First-principles data

- K4Ti5(CN2)10 (space group C2/m), double counting: fixed, bands: pbesol, kelvin: 600: PBEsol+DMFT at 600 K with a fixed double counting magnetic ions' share of the states at the poorer edge of the gap by DMFT, taken as 0 if there is no gap or a wide band sets it 0.00 %
- rutile titanium(IV) oxide (space group P4$_2$/mnm), titanium-site vacancy ($\mathrm{V_{Ti}}$): DFT-HSE06 (remark: sensitive to the host's soft mode) net spin moment (charge -4) 0 μB
- SnMn$_4$Hf (space group F-43m): DFT-r2SCAN interband ε2 (3 eV) 16, interband ε2 (5 eV) 8.7
- In$_2$Sc$_2$YN$_5$ (space group I4/mmm): DFT-PBEsol lowest optical phonon at the zone centre (negative if imaginary) 94.19 cm⁻¹
- CrGePO (space group P4/nmm): DFT-r2SCAN quadrupole coupling size (O) 3.52 MHz, highest NQR line (O) 1.05 MHz
- Nb2CrFe (space group Fm-3m): DFT-r2SCAN volume 14.5 Å³ per atom
- YTiSbO6 (space group P312), temperature: 300: Boltzmann equation in r2SCAN mean lattice thermal conductivity at 300 K by the Boltzmann equation in r2SCAN 8.44 W/(m K), lattice thermal conductivity in r2SCAN at 300 K in the worst direction 7.40 W/(m K), ratio of the best direction's lattice thermal conductivity to the worst's at 300 K by the Boltzmann equation in r2SCAN 1.20, mean width of the phonons, as a share of their frequency, at 300 K by the Boltzmann equation in r2SCAN 1.71 %, share of the lattice thermal conductivity that is tunnelling between modes at 300 K by the Boltzmann equation in r2SCAN 3.03 %
- Sr5Cu2O8 (space group I4/mmm): Boltzmann equation in r2SCAN+U share of the lattice thermal conductivity that is tunnelling between modes at 300 K by the Boltzmann equation in r2SCAN+U 9.13 %, ratio of the best direction's lattice thermal conductivity to the worst's at 300 K by the Boltzmann equation in r2SCAN+U 1.20, lattice thermal conductivity in its worst direction at 300 K by the Boltzmann equation in r2SCAN+U 4.52 W/(m K), mean width of the phonons, as a share of their frequency, in r2SCAN+U at 300 K 2.5 %, mean lattice thermal conductivity in r2SCAN+U at 300 K 4.81 W/(m K)
- Pd$_2$MnTe$_3$ (space group C2/m): DFT-r2SCAN electrons per atom (filled shells, Mn 3d) 5.5, band centre from the Fermi level (filled shells, Mn 3d) -3.31 eV, electrons per atom (filled shells, Pd 4d) 9.3, band centre from the Fermi level (filled shells, Pd 4d) -3.15 eV, electrons per atom (filled shells, Te 5s) 1.8, band centre from the Fermi level (filled shells, Te 5s) -11.67 eV
- LaRu2SiAs (space group I4mm), at 4 GPa: PET-MAD-S 1.6 (machine-learned potential) lowest optical phonon at the zone centre (negative if imaginary) 105.8 cm⁻¹
- PdSi64 (space group P-43m): DFT-r2SCAN energy above hull 27 meV/atom, cohesive energy 4.65 eV/atom, density 2.43 g/cm³
- C9H10N4S2 (space group P-1): r2SCAN with spin–orbit coupling valence spin splitting 0.00 meV, valence spin splitting coefficient α 0.00 eV Å, conduction spin splitting 0.00 meV, conduction spin splitting coefficient α 0.00 eV Å
- Zn$_2$Pd$_3$Sr$_3$ (space group Cmcm): DFT-r2SCAN volume 23.7 Å³ per atom
- Sn5SiO3 (space group P21): DFT-r2SCAN net moment 0.00 μB per atom
- Cu$_8$CaAs$_4$ (space group I4/m): DFT-r2SCAN energy of formation -0.21 eV per atom
- Pt$_2$TiZrSi$_2$ (space group P-4m2), -0.8% biaxial strain parallel to (100): DFT-r2SCAN lowest optical phonon at the zone centre (negative if imaginary) 105.1 cm⁻¹, mean electronic relative permittivity 15.70, long-wavelength refractive index (mean over directions) 3.962